Calculated properties

| Crystal | Symmetry | System | Method | Remark | Result |
|---|---|---|---|---|---|
| HoCuS2 | Pnma, orthorhombic | V_{S} center, Wyckoff 4c, x = 0.3, y = 0.25, z = 0.26 | DD-RSH-CAM | further charges may be stable; 4f levels left out | E(2+/0) - E_VBM 1.63 eV; E_CBM - E(2+/0) 1.40 eV |
| Cu2MgSiSe3S | Cm, monoclinic | Al_{Si} center | r2SCAN with HSE06 band edges | - | E(0/-) - E_VBM 0.14 eV; E_CBM - E(0/-) 2.08 eV |
| Mg2Ge3O8 | C2/m, monoclinic | Mg_{Ge} center, Wyckoff position 2a (0, 0, 0) | HSE06 | further charges may be stable | E(-/2-) - E_VBM 1.45 eV; E_CBM - E(-/2-) 3.87 eV |
| anatase (TiO2) | - | K at the Ti position | DD-RSH-CAM | - | E(3+/2+) - E_VBM 1.33 eV; E_CBM - E(3+/2+) 3.31 eV; E(-/3-) - E_VBM 2.73 eV; E_CBM - E(-/3-) 1.92 eV |
| Ca2CuZn2P3 | P6_3/mmc, hexagonal | V_{Cu} center | HSE06 | - | E(0/-) - E_VBM 0.02 eV; E_CBM - E(0/-) 0.87 eV |
| monoclinic ZrO2 | P2_1/c, monoclinic | (V_{Zr} + Ge_{Zr}) complex | r2SCAN | Ge_Zr–v_Zr(-4) may not be converged; Ge_Zr–v_Zr(-6) may not be converged | E(4-/6-) - E_VBM 3.63 eV |
| alpha-quartz SiO2 | P3221 | C on O's site next to interstitial Cu | PBE0 | - | E(2+/+) - E_VBM 1.34 eV; E(+/0) - E_VBM 3.52 eV; E(0/-) - E_VBM 5.66 eV |
| Tm3B5O12 | Pmna, orthorhombic | Mg_{Tm} center, 8i position, fractional coordinates 0.14, -0.0, 0.31 | r2SCAN with HSE06 band edges | further charges may be stable; 4f levels left out | E(0/-) - E_VBM 1.43 eV; E_CBM - E(0/-) 5.74 eV |
| amorphous La2O3 | - | interstitial Au, mean over sites | HSE06 | this method failed its lab check; a learned potential made the glass | E(0/-) - E_VBM 1.71 eV; E_CBM - E(0/-) 3.02 eV; E(3+/+) - E_VBM 1.36 eV; E_CBM - E(3+/+) 3.38 eV; E(+/-) - E_VBM 2.58 eV; E_CBM - E(+/-) 2.15 eV |
| chalcopyrite InAlAs2 | I-42d, tetragonal | As_{i} center | HSE06 | further charges may be stable | E(3+/+) - E_VBM 0.07 eV; E_CBM - E(3+/+) 1.57 eV; E(+/0) - E_VBM 0.89 eV; E_CBM - E(+/0) 0.75 eV; E(0/-) - E_VBM 1.09 eV; E_CBM - E(0/-) 0.55 eV |
| amorphous In2O3 | - | Ru_{In} center, site average | HSE06 | this method failed its lab check; a learned potential made the glass; often metastable | E(+/0) - E_VBM 2.62 eV; E_CBM - E(+/0) -0.50 eV |
| alpha-Al2O3 | - | (Y_{Al} + La_{Al}) complex | r2SCAN | - | E(2+/+) - E_VBM -0.13 eV; E(+/0) - E_VBM 0.45 eV; E(0/-) - E_VBM 7.08 eV |
| Sr3MgPtO6 | R-3c | Mg vacancy | HSE06 | - | E(0/-) - E_VBM 0.67 eV; E_CBM - E(0/-) 3.82 eV; E(-/2-) - E_VBM 1.15 eV; E_CBM - E(-/2-) 3.34 eV |
| Lu2O2(O2) | C2/m | C on O's site, site 4i at 0.4 0 0.55 | DD-RSH-CAM | - | E(2+/+) - E_VBM 2.43 eV; E_CBM - E(2+/+) 5.10 eV; E(+/-) - E_VBM 2.45 eV; E_CBM - E(+/-) 5.09 eV; E(-/2-) - E_VBM 4.36 eV; E_CBM - E(-/2-) 3.17 eV |
| AgCuAl2S4 | I-42m, tetragonal | S_{i} center | r2SCAN with HSE06 band edges | - | E(+/0) - E_VBM 0.57 eV; E_CBM - E(+/0) 2.00 eV; E(0/-) - E_VBM 1.89 eV; E_CBM - E(0/-) 0.68 eV; E(-/2-) - E_VBM 2.03 eV; E_CBM - E(-/2-) 0.55 eV |
| KCdSb | P4/nmm, tetragonal | Sb_{Cd} center | r2SCAN+rVV10 with HSE06 band edges | further charges may be stable | E(+/0) - E_VBM 0.36 eV; E_CBM - E(+/0) 0.01 eV |